DFT results

Compound; Space group; System; Method; Remark; Result
orthorhombic Ba2Fe6O11; Pnnm; -; r²SCAN+U; -; "number of electrons in occupied 5p states per Ba atom 5.9; mean energy of the filled barium 5p states measured from the valence band edge -11.40 eV; number of electrons in occupied 3d states per Fe atom 5.7; mean energy of the filled iron 3d states measured from the valence band edge -5.45 eV; number of electrons in occupied 2p states per O atom 5.2; mean energy of the filled oxygen 2p states measured from the valence band edge -2.86 eV"
MgAl2Se4; R-3m; sheet, 2 layers; DFT-LDA; -; surface electron affinity (EA) 3.88 eV
tetragonal LaOAt; P4/nmm; isolated sheet, layer count 1; HSE06+D3; -; calculated band gap 4.37 eV
orthorhombic V2SiO5; Fddd; at T = 600 K; r²SCAN+U; -; "heat-carrier mean free path (median) 7.5 nm; κ-weighted median phonon speed 4.0 km s⁻¹; median lifetime of heat-carrying phonons 1.8 ps"
NbPt5Cu; P4/mmm; -; r2SCAN meta-GGA; -; "absorption cross section per unit volume of a small sphere in water from 400 to 700 nm 6.3 μm²/μm³; absorption cross section per unit volume of a small sphere in water from 700 to 1350 nm 3.7 μm²/μm³"
cubic Li2PtIn; F-43m; -; r2SCAN meta-GGA; -; "Drude plasma frequency 7.2 eV; square root of the mean-square Fermi velocity 0.96 ×10⁶ m/s; total density of states at EF (spin up + spin down) 0.34 per eV per atom; dimensionless electron–phonon coupling (EPC) strength λ 0.41; transport e-ph coupling strength (λtr) 0.41; phonon energy ħω where cumulative λtr(ω) reaches λtr/2 7.8 meV"
AgPN2; I-42d; -; r2SCAN meta-GGA; signs depend on the cell's orientation; "electronic contribution to the Pockels coefficient r41 -0.96 pm/V; electronic contribution to the Pockels coefficient r63 -0.92 pm/V"
rhombohedral Li4Sc3NpSe8; R-3m; -; r2SCAN meta-GGA; -; "in-plane (ab) electron effective mass 0.57 m_0; electron effective mass along [001] 0.97 m_0"